Calculated properties

With r2SCAN, we obtain for Mg3Ni2PtIn3 (space group P-62m) a (ρλ)_max (worst transport axis) of 17.3 ×10⁻¹⁶ Ω m². Calculations on holes in KAsO2 (space group Pbcm, No. 57) with HSE06 with spin–orbit coupling (remark: The holes are so heavy that they may hop rather than move in bands, which the calculation assumes) yield a 300 K Seebeck coefficient when doped to 1e+18 carriers per cubic centimeter of 762 μV K⁻¹, a 300 K Seebeck coefficient when doped to 1e+19 carriers per cubic centimeter of 563 μV K⁻¹, a 300 K Seebeck coefficient when doped to 1e+20 carriers per cubic centimeter of 367 μV K⁻¹ and a 300 K Seebeck coefficient when doped to 1e+21 carriers per cubic centimeter of 183 μV K⁻¹.